Simulation summary

Ti2CrPtN (P4/mmm); DFT-r2SCAN; number of electrons in occupied 2p states per N atom: 4.2; occupied N 2p band centre relative to EF: -6.01 eV
BaAg3 (Pnma); DFT-r2SCAN; number of electrons in occupied 5p states per Ba atom: 6.0; occupied Ba 5p band centre relative to EF: -14.23 eV; number of electrons in occupied 4d states per Ag atom: 9.9; occupied Ag 4d band centre relative to EF: -4.84 eV
Rb5LaO4 (Pmmn, orthorhombic); r2SCAN+rVV10; number of electrons in occupied 2p states per O atom: 5.1; centre of gravity of the occupied O 2p states with respect to the top of the valence band: -0.86 eV
C28H26CuN4O6 (P-1, triclinic); r2SCAN+rVV10; number of electrons in occupied 2p states per N atom: 3.5; centre of gravity of the occupied N 2p states with respect to the top of the valence band: -5.58 eV; number of electrons in occupied 1s states per H atom: 0.7; centre of gravity of the occupied H 1s states with respect to the top of the valence band: -6.11 eV; number of electrons in occupied 3d states per Cu atom: 9.3; centre of gravity of the occupied Cu 3d states with respect to the top of the valence band: -2.34 eV
RhPtAuIn (F-43m, cubic); DFT-r2SCAN; number of electrons in occupied 4d states per Rh atom: 8.5; occupied Rh 4d band centre relative to EF: -1.79 eV; number of electrons in occupied 5d states per Pt atom: 9.1; occupied Pt 5d band centre relative to EF: -3.05 eV; number of electrons in occupied 5d states per Au atom: 9.6; occupied Au 5d band centre relative to EF: -4.38 eV
Yb2Fe3Si5 (P4/mnc); DFT-r2SCAN; number of electrons in occupied 3p states per Si atom: 2.8; occupied Si 3p band centre relative to EF: -3.93 eV
Ba3Sc2HfO9 (P-3m1); DFT-r2SCAN; number of electrons in occupied 2p states per O atom: 5.0; occupied O 2p band centre relative to EF: -1.55 eV
Pb2TiO4 (Pnma); DFT-r2SCAN; number of electrons in occupied 2p states per O atom: 4.9; centre of gravity of the occupied O 2p states with respect to the top of the valence band: -2.51 eV
La2Cu3AlGe4 (P-4m2, tetragonal); DFT-r2SCAN; number of electrons in occupied 5d states per La atom: 2.2; occupied La 5d band centre relative to EF: -3.04 eV; number of electrons in occupied 4f states per La atom: 0.2; occupied La 4f band centre relative to EF: -1.99 eV; number of electrons in occupied 3d states per Cu atom: 9.7; occupied Cu 3d band centre relative to EF: -3.65 eV
Sr3Ni2Cu2Sb4 (P-3m1, trigonal); r2SCAN+rVV10; number of electrons in occupied 5p states per Sb atom: 4.3; occupied Sb 5p band centre relative to EF: -2.84 eV
K2(OH)Br (P2_1/m, monoclinic); DFT-r2SCAN; number of electrons in occupied 3p states per K atom: 6.0; centre of gravity of the occupied K 3p states with respect to the top of the valence band: -11.82 eV; number of electrons in occupied 2p states per O atom: 5.2; centre of gravity of the occupied O 2p states with respect to the top of the valence band: -0.97 eV; number of electrons in occupied 1s states per H atom: 0.3; centre of gravity of the occupied H 1s states with respect to the top of the valence band: -3.85 eV
Lu-123 (Ba2LuCu3O7); DFT-r2SCAN; number of electrons in occupied 3d states per Cu atom: 9.2; occupied Cu 3d band centre relative to EF: -2.82 eV; number of electrons in occupied 2p states per O atom: 5.2; occupied O 2p band centre relative to EF: -2.81 eV
AcBiOS2 (P4/nmm, tetragonal); DFT-r2SCAN; number of electrons in occupied 5f states per Ac atom: 0.4; centre of gravity of the occupied Ac 5f states with respect to the top of the valence band: -1.40 eV; number of electrons in occupied 2p states per O atom: 4.6; centre of gravity of the occupied O 2p states with respect to the top of the valence band: -1.43 eV; number of electrons in occupied 3p states per S atom: 4.6; centre of gravity of the occupied S 3p states with respect to the top of the valence band: -1.65 eV
ZrV2Ga2 (I4/mmm, tetragonal); DFT-r2SCAN; number of electrons in occupied 4p states per Ga atom: 2.5; occupied Ga 4p band centre relative to EF: -2.71 eV
Fr2AgBiF6 (Fm-3m, cubic); DFT-r2SCAN; number of electrons in occupied 2p states per F atom: 5.7; centre of gravity of the occupied F 2p states with respect to the top of the valence band: -3.96 eV
TiW2 (Fmmm); DFT-r2SCAN; number of electrons in occupied 3d states per Ti atom: 2.9; occupied Ti 3d band centre relative to EF: -1.31 eV; number of electrons in occupied 5d states per W atom: 5.0; occupied W 5d band centre relative to EF: -2.46 eV
Ni6Zn5Ge (Cmmm); DFT-r2SCAN; number of electrons in occupied 3d states per Ni atom: 9.1; occupied Ni 3d band centre relative to EF: -1.97 eV; number of electrons in occupied 3d states per Zn atom: 10; occupied Zn 3d band centre relative to EF: -7.55 eV; number of electrons in occupied 4s states per Ge atom: 1.5; occupied Ge 4s band centre relative to EF: -10.06 eV
RbCdRhCl6 (P312); r2SCAN+rVV10; number of electrons in occupied 3p states per Cl atom: 5.5; centre of gravity of the occupied Cl 3p states with respect to the top of the valence band: -2.39 eV
Ra2CdGe2O7 (P-421m); DFT-r2SCAN; number of electrons in occupied 4d states per Cd atom: 10; centre of gravity of the occupied Cd 4d states with respect to the top of the valence band: -5.88 eV; number of electrons in occupied 4s states per Ge atom: 0.5; centre of gravity of the occupied Ge 4s states with respect to the top of the valence band: -6.32 eV; number of electrons in occupied 4p states per Ge atom: 1.0; centre of gravity of the occupied Ge 4p states with respect to the top of the valence band: -3.25 eV
Sr2ScSnO6 (Fm-3m); DFT-r2SCAN; number of electrons in occupied 2p states per O atom: 5.1; occupied O 2p band centre relative to EF: -1.69 eV
Y11Rh4Ga9 (Cmmm, orthorhombic); DFT-r2SCAN; number of electrons in occupied 4p states per Ga atom: 2.3; occupied Ga 4p band centre relative to EF: -2.07 eV
InOF (P41212); DFT-r2SCAN; number of electrons in occupied 5s states per In atom: 0.5; centre of gravity of the occupied In 5s states with respect to the top of the valence band: -4.83 eV; number of electrons in occupied 5p states per In atom: 0.6; centre of gravity of the occupied In 5p states with respect to the top of the valence band: -3.30 eV; number of electrons in occupied 2p states per O atom: 5.0; centre of gravity of the occupied O 2p states with respect to the top of the valence band: -1.51 eV
Ce6PaS12 (R-3, rhombohedral); r2SCAN+rVV10; number of electrons in occupied 5d states per Ce atom: 1.8; number of electrons in occupied 4f states per Ce atom: 1.1; number of electrons in occupied 6d states per Pa atom: 2.7; number of electrons in occupied 5f states per Pa atom: 1.6; occupied Pa 5f band centre relative to EF: -2.34 eV
RbH3 (R3m, rhombohedral); DFT-r2SCAN; number of electrons in occupied 4p states per Rb atom: 6.0; centre of gravity of the occupied Rb 4p states with respect to the top of the valence band: -10.68 eV; number of electrons in occupied 1s states per H atom: 1.2; centre of gravity of the occupied H 1s states with respect to the top of the valence band: -3.66 eV
C14H8Cl2 (P-1, triclinic); r2SCAN+rVV10; number of electrons in occupied 2p states per C atom: 3.0; number of electrons in occupied 1s states per H atom: 0.7; centre of gravity of the occupied H 1s states with respect to the top of the valence band: -6.30 eV; number of electrons in occupied 3p states per Cl atom: 5.1; centre of gravity of the occupied Cl 3p states with respect to the top of the valence band: -4.05 eV
PdIn2 (Fm-3m, cubic); DFT-r2SCAN; number of electrons in occupied 4d states per Pd atom: 9.3; occupied Pd 4d band centre relative to EF: -3.42 eV; number of electrons in occupied 5s states per In atom: 1.1; occupied In 5s band centre relative to EF: -5.72 eV; number of electrons in occupied 5p states per In atom: 1.9; occupied In 5p band centre relative to EF: -3.19 eV
CuSeO3 (C2/m, monoclinic); r2SCAN+U+rVV10; number of electrons in occupied 3d states per Cu atom: 9.2; centre of gravity of the occupied Cu 3d states with respect to the top of the valence band: -3.55 eV; number of electrons in occupied 4p states per Se atom: 2.1; centre of gravity of the occupied Se 4p states with respect to the top of the valence band: -5.21 eV; number of electrons in occupied 2p states per O atom: 5.0; centre of gravity of the occupied O 2p states with respect to the top of the valence band: -3.31 eV
Sr8InGa2 (Imm2, orthorhombic); DFT-r2SCAN; number of electrons in occupied 4p states per Ga atom: 3.6; occupied Ga 4p band centre relative to EF: -0.88 eV
HfTi3O8 (P-1, triclinic); DFT-r2SCAN; number of electrons in occupied 5d states per Hf atom: 1.7; centre of gravity of the occupied Hf 5d states with respect to the top of the valence band: -3.61 eV; number of electrons in occupied 3d states per Ti atom: 1.9; centre of gravity of the occupied Ti 3d states with respect to the top of the valence band: -3.31 eV; number of electrons in occupied 2p states per O atom: 4.9; centre of gravity of the occupied O 2p states with respect to the top of the valence band: -2.62 eV
Pt14CuIn (Amm2); DFT-r2SCAN; number of electrons in occupied 5d states per Pt atom: 9.0; occupied Pt 5d band centre relative to EF: -3.32 eV; number of electrons in occupied 3d states per Cu atom: 9.8; occupied Cu 3d band centre relative to EF: -2.32 eV; number of electrons in occupied 5s states per In atom: 1.1; occupied In 5s band centre relative to EF: -7.29 eV
K2AgMnCl5 (Cmc2_1, orthorhombic); r2SCAN+U+rVV10; number of electrons in occupied 3p states per Cl atom: 5.7; centre of gravity of the occupied Cl 3p states with respect to the top of the valence band: -2.11 eV
Mg5PdAu4 (P4/mmm, tetragonal); DFT-r2SCAN; number of electrons in occupied 4d states per Pd atom: 9.7; occupied Pd 4d band centre relative to EF: -3.10 eV; number of electrons in occupied 5d states per Au atom: 9.8; occupied Au 5d band centre relative to EF: -5.09 eV